Calculated properties

Calculations on PtB in P4/nmm with time-dependent LDA yield a TDDFT principal electron energy-loss peak position of 29.3 eV.